DFT results

Calculations on ordered VW0.5Mo0.5 [#225] with G₀W₀@r²SCAN yield a lifetime of electrons at 2 eV by G0W0 of 12.2 fs, an inelastic mean free path of electrons at 2 eV by G0W0 of 6.2 nm, an inelastic mean free path of electrons at 5 eV by G0W0 of 0.9 nm, a lifetime of holes at 2 eV by G0W0 of 4.4 fs and an inelastic mean free path of holes at 2 eV by G0W0 of 1.6 nm.
Calculations on CsSr2As [#166] (start: r²SCAN) with G₀W₀@r²SCAN yield a lifetime of electrons at 2 eV by G0W0 of 1.5 fs, an inelastic mean free path of electrons at 2 eV by G0W0 of 0.5 nm, a lifetime of holes at 2 eV by G0W0 of 3.9 fs, an inelastic mean free path of holes at 2 eV by G0W0 of 0.8 nm and an inelastic mean free path of electrons at 5 eV by G0W0 of 0.3 nm.
Calculations on AuGeTe [P3m1] with G₀W₀@r²SCAN yield a lifetime of electrons at 2 eV by G0W0 of 11.4 fs, an inelastic mean free path of electrons at 2 eV by G0W0 of 13.0 nm, an inelastic mean free path of electrons at 5 eV by G0W0 of 2.6 nm, a lifetime of holes at 2 eV by G0W0 of 7.1 fs and an inelastic mean free path of holes at 2 eV by G0W0 of 6.7 nm.
Calculations on MgCu2 [#227] with G₀W₀@r²SCAN yield a lifetime of electrons at 2 eV by G0W0 of 9.8 fs, an inelastic mean free path of electrons at 2 eV by G0W0 of 9.0 nm, an inelastic mean free path of electrons at 5 eV by G0W0 of 2.5 nm, a lifetime of holes at 2 eV by G0W0 of 9.9 fs and an inelastic mean free path of holes at 2 eV by G0W0 of 1.7 nm.
With G₀W₀@r²SCAN, we obtain for MnP-type IrSi [#62] (start: r²SCAN) a lifetime of electrons at 2 eV by G0W0 of 8.7 fs, an inelastic mean free path of electrons at 2 eV by G0W0 of 4.9 nm, a lifetime of holes at 2 eV by G0W0 of 4.5 fs, an inelastic mean free path of holes at 2 eV by G0W0 of 1.4 nm and an inelastic mean free path of electrons at 5 eV by G0W0 of 2.3 nm.
With G₀W₀@r²SCAN, we obtain for TlTe3 [#229] a lifetime of electrons at 2 eV by G0W0 of 4.6 fs, an inelastic mean free path of electrons at 2 eV by G0W0 of 5.3 nm, an inelastic mean free path of electrons at 5 eV by G0W0 of 2.4 nm, a lifetime of holes at 2 eV by G0W0 of 5.5 fs and an inelastic mean free path of holes at 2 eV by G0W0 of 4.8 nm.
With G₀W₀@r²SCAN, we obtain for Ba2In2Bi3 [#12] a lifetime of electrons at 2 eV by G0W0 of 8.6 fs, an inelastic mean free path of electrons at 2 eV by G0W0 of 2.4 nm, an inelastic mean free path of electrons at 5 eV by G0W0 of 0.7 nm, a lifetime of holes at 2 eV by G0W0 of 5.4 fs and an inelastic mean free path of holes at 2 eV by G0W0 of 1.2 nm.
Calculations on Hf3ZrN [#8] with G₀W₀@r²SCAN yield a lifetime of electrons at 2 eV by G0W0 of 5.2 fs, an inelastic mean free path of electrons at 2 eV by G0W0 of 1.1 nm, an inelastic mean free path of electrons at 5 eV by G0W0 of 0.3 nm, a lifetime of holes at 2 eV by G0W0 of 2.9 fs and an inelastic mean free path of holes at 2 eV by G0W0 of 0.5 nm.
With G₀W₀@r²SCAN, we obtain for GeSb2 [#164] a lifetime of electrons at 2 eV by G0W0 of 16.3 fs, an inelastic mean free path of electrons at 2 eV by G0W0 of 16.6 nm, an inelastic mean free path of electrons at 5 eV by G0W0 of 2.8 nm, a lifetime of holes at 2 eV by G0W0 of 6.8 fs and an inelastic mean free path of holes at 2 eV by G0W0 of 6.7 nm.
Calculations on Sc3As2Se [#71] with G₀W₀@r²SCAN yield a lifetime of electrons at 2 eV by G0W0 of 3.8 fs, an inelastic mean free path of electrons at 2 eV by G0W0 of 0.8 nm, an inelastic mean free path of electrons at 5 eV by G0W0 of 0.7 nm, a lifetime of holes at 2 eV by G0W0 of 16.4 fs and an inelastic mean free path of holes at 2 eV by G0W0 of 6.7 nm.